| Formula | Space group | Theory | Result |
|---|---|---|---|
| monoclinic RbTlGe2Br6 | No. 15 | r²SCAN+rVV10 | Vzz(Ge) -8.87 ×10²¹ V/m²; η of the EFG at Ge 0.10; Ge quadrupolar coupling magnitude 42.0 MHz; highest Ge NQR frequency 7.00 MHz |
| monoclinic La2RhCu | No. 11 | r2SCAN | Vzz(Rh) 4.99 ×10²¹ V/m²; η of the EFG at Rh 0.31; Vzz(Cu) 4.26 ×10²¹ V/m²; η of the EFG at Cu 0.63; Cu quadrupolar coupling magnitude 22.6 MHz; highest Cu NQR frequency 12.1 MHz |
| tetragonal Ti2TaZn | No. 123 | r2SCAN | Vzz(Ti) -0.69 ×10²¹ V/m²; η of the EFG at Ti 0.00; Ti quadrupolar coupling magnitude 4.11 MHz; highest Ti NQR frequency 0.880 MHz; Vzz(Ta) -14.5 ×10²¹ V/m²; η of the EFG at Ta 0.00 |
| monoclinic Ti3CTe3 | No. 11 | r2SCAN | Vzz(C) -0.80 ×10²¹ V/m²; η of the EFG at C 0.24 |
| tetragonal TlBa2TaO6 | No. 87 | r2SCAN | Vzz(Ta) 0.30 ×10²¹ V/m²; η of the EFG at Ta 0.00; Ta quadrupolar coupling magnitude 23.2 MHz; highest Ta NQR frequency 4.97 MHz |
| Ni3Ru2Pt4 | C2/m | r2SCAN | Vzz(Ru) -1.62 ×10²¹ V/m²; Ru quadrupolar coupling magnitude 18.0 MHz; highest Ru NQR frequency 4.98 MHz |
| sudburyite (PdSb) | P63/mmc | r2SCAN | Vzz(Sb) 5.16 ×10²¹ V/m²; η of the EFG at Sb 0.00; Sb quadrupolar coupling magnitude 67.8 MHz; highest Sb NQR frequency 20.3 MHz |
| rhombohedral Fe3Ni2 | No. 166 | r2SCAN | Vzz(Ni) -1.27 ×10²¹ V/m²; η of the EFG at Ni 0.00; Ni quadrupolar coupling magnitude 4.97 MHz; highest Ni NQR frequency 2.48 MHz |